Simulation summary

## Ba3ZnP2S [P4/mmm]
DFT-PBE results
unit cell volume (7 atoms): 237.7 Å³
volume per atom: 33.96 Å³

## AuIn2 [I4/mcm]
DFT-HSE06 results
unit cell volume: 267.2 Å³
number of atoms in the cell: 12

## TaNb4Fe [C2/m]
DFT-r2SCAN results
unit cell volume: 203.6 Å³
number of formula units Z: 2

## ZrTiFe2Ir2In2 [P-4m2]
PET-OMat-S (machine-learned potential) results
unit cell volume: 127.1 Å³
number of formula units Z: 1
volume per atom: 15.89 Å³